Calculated properties

formula & symmetry & theory & result \\
\hline
NiAl5 & P4/mmm & EAM (force field) & unit-cell volume (Z = 1) 88.09 Å³ \\
FeLa2BiO6 & R-3 & r2SCAN+rVV10 & unit cell volume (hexagonal axes, 30 atoms) 429.7 Å³ \\
NbV4C4 & I4/m & HSE06 & unit cell volume (18 atoms) 182.1 Å³ \\
Ru3LaBa2O12 & C2/m & r2SCAN & unit cell volume 492.5 Å³; number of formula units Z 2 \\
WMoTe4 & P-6m2 & rVV10 & volume of the unit cell 159.6 Å³; number of atoms in the cell 6 \\
tetragonal FeTe & P4/nmm & r2SCANh & unit cell volume 109.8 Å³; number of atoms in the cell 4 \\
iron antimonate (FeSbO4) & P2/c & r2SCAN & unit-cell volume (12 atoms) 130.9 Å³; volume per atom 10.91 Å³ \\
PtBaGe & P2_13 & r2SCAN & unit cell volume 313.3 Å³; number of atoms in the cell 12 \\
Mg2Ti3O8 & C2/m & SevenNet-0 (machine-learned potential) & cell volume V 288.9 Å³; number of formula units Z 2 \\
Ga5Co4Mn & P4/mmm & r2SCAN & cell volume V 120.7 Å³; number of formula units Z 1 \\
InOH & Fddd & SevenNet-0+D3(BJ) (machine-learned potential) & unit-cell volume 576.6 Å³; number of formula units Z 16 \\
In6PBi2Sb3 & Cm & vdW-DF-cx & unit cell volume 838.0 Å³; number of atoms in the cell 24 \\
Nb2Sr3O8 & R-3m & SevenNet-l3i5+D3(BJ) (machine-learned potential) & conventional cell volume (hexagonal axes, Z = 3) 619.2 Å³ \\
lithium aluminate (LiAlO2) & P6_3/mmc & WC & cell volume 79.72 Å³; number of atoms in the cell 8 \\
Mn2Pa & Fd-3m & r2SCAN & conventional cell volume (24 atoms) 395.3 Å³ \\
Li6BeSiH4 & I4/mmm & r2SCAN & volume of the conventional unit cell 234.7 Å³; number of atoms in the cell 24 \\
Li2NaKS2 & P4mm & WC & unit-cell volume 117.6 Å³; number of formula units Z 1; volume per atom 19.60 Å³ \\
tetragonal lanthanum dicarbide & - & PBEsol & unit-cell volume (6 atoms) 98.81 Å³; volume per atom 16.47 Å³ \\
Pd2Co & Cmcm & HSE03 & unit-cell volume (Z = 4) 174.0 Å³ \\
ordered Hf0.5Zr0.5O2 & I4_1/a & PET-OMat-S (machine-learned potential) & conventional cell volume 273.6 Å³; number of atoms in the cell 24; volume per atom 11.40 Å³ \\
V3TaZn2O12 & P1 & r2SCAN & cell volume V 204.1 Å³; number of formula units Z 1; volume per atom 11.34 Å³ \\
HfTi3O8 & Cmmm & PBE & unit cell volume 268.3 Å³; number of atoms in the cell 24 \\
LiLaP4O12 & C2/c & r2SCAN & unit cell volume 941.8 Å³; number of atoms in the cell 72 \\
Ba3GeO5 & P-43m & rVV10 & unit cell volume (9 atoms) 177.8 Å³ \\
PrRbO2 & R-3m & r2SCAN+rVV10 & unit cell volume (hexagonal axes, 12 atoms) 228.5 Å³; volume per atom 19.04 Å³ \\
InNaCs2I4 & P2/m & SevenNet-l3i5 (machine-learned potential) & volume of the unit cell (Z = 1) 393.5 Å³ \\
S3O3F8 & P1 & r2SCAN+D4 & unit cell volume 196.7 Å³; number of atoms in the cell 14; volume per atom 14.05 Å³ \\
Bi2Os2Hf3 & I4/mmm & r2SCAN & unit cell volume 312.6 Å³; number of formula units Z 2 \\
V4WTa3Ge4 & I4mm & r2SCAN & unit cell volume 359.4 Å³; number of formula units Z 2; volume per atom 14.97 Å³ \\
Ru4Ti3Si & Im-3m & r2SCAN & unit cell volume 220.8 Å³; number of atoms in the cell 16; volume per atom 13.80 Å³ \\
Cu3SeF2 & Immm & LDA & unit cell volume 152.7 Å³; number of atoms in the cell 12; volume per atom 12.72 Å³ \\
ZnY2Si & P4/mmm & PBEsol & volume of the unit cell 84.35 Å³; number of formula units Z 1 \\